DFT results

| crystal | space group | system | method | remark | result |
|---|---|---|---|---|---|
| tetragonal Cu2ZnSnSe4 | I-42m, #121 | Cu-site Co (Co_Cu), 1 in 8 | AM05+U | doubtful: the moment doesn't fit the electron count, so bands are partly filled on this k-mesh | theoretical gap between filled and empty levels 0.000 eV |
| 8H-SiC | P63mc | Pd substituting for Si (site 1 of 4), 12.5% Pd | DFT-HSE06 | - | theoretical gap between filled and empty levels 0.000 eV |
| LiNbO3-type ZnGeO3 | R3c, #161 | Ge-site Rh (Rh_Ge), 1 in 8 | DFT-HSE06 | - | theoretical gap between filled and empty levels 1.686 eV; net spin moment of the cell 1 μB; largest spin moment on one atom 0.620 μB |
| triclinic AgInZrTe3 | P-1, #2 | - | DFT-r2SCAN | - | theoretical gap between filled and empty levels 0.157 eV |
| monoclinic LiH3NI | P21, #4 | neutral H vacancy (V_H) (site 3 of 3), 24-atom cell | PBE0 | - | theoretical gap between filled and empty levels 3.341 eV; net spin moment of the cell 1 μB |
| monoclinic H4CoO2Br2 | C2/m, #12 | neutral Kr at an interstitial site (Kr_i), 27-atom cell | SCAN+rVV10 | - | theoretical gap between filled and empty levels 1.624 eV |
| triclinic SrMoN3 | P1, #1 | N-site Ge (Ge_N) (site 4 of 6), 1 in 18 | DFT (LDA) | - | theoretical gap between filled and empty levels 0.000 eV |
| CoSi63 | R3 | - | GFN1-xTB (tight binding) | - | theoretical gap between filled and empty levels 0.000 eV |
| orthorhombic Hg8STe7 | Fmm2, #42 | - | DFT-PBEsol | - | theoretical gap between filled and empty levels 0.000 eV |
| tetragonal In2SSe2 | I41md, #109 | In-site Cd (Cd_In), 1 in 12 | DFT-HSE06 | - | theoretical gap between filled and empty levels 0.000 eV |
| tetragonal Ba2RuN2 | I4/mmm, #139 | neutral native Ru interstitial (Ru_i), 25-atom cell | DFT-HSE06 | - | theoretical gap between filled and empty levels 0.147 eV; net spin moment of the cell 4 μB; largest spin moment on one atom 0.802 μB |
| rhombohedral SnSb2Te4 | R-3m, #166 | Sn-site Ta (Ta_Sn), 1 in 4 | DFT-HSE06 | - | theoretical gap between filled and empty levels 0.141 eV; net spin moment of the cell 3 μB; largest spin moment on one atom 1.796 μB |
| stannite-type Cu2CdGeTe4 | - | - | DFT-HSE06 | - | theoretical gap between filled and empty levels 0.685 eV |
| γ-Ge3N4 | - | N-site Cl (Cl_N), 6.25% Cl | DFT-PBEsol | - | theoretical gap between filled and empty levels 0.000 eV |
| trigonal InGa5Sb6 | P3m1, #156 | neutral Ga vacancy (V_Ga) (site 5 of 5), 36-atom cell | PBE0 | - | theoretical gap between filled and empty levels 0.000 eV; net spin moment of the cell 1 μB; largest spin moment on one atom 0.180 μB |
| orthorhombic Cs2AgCl | Cmcm, #63 | neutral Cs vacancy (V_Cs) (7-fold site), 40-atom cell | DFT-r2SCAN | - | theoretical gap between filled and empty levels 0.000 eV |
| In5PAs3Sb | C2 | - | DFT-r2SCAN | - | theoretical gap between filled and empty levels 0.038 eV |
| Rb2CuF5 | P4/mmm | - | LC-ωPBE | - | theoretical gap between filled and empty levels 8.920 eV; largest spin moment on one atom 1.288 μB |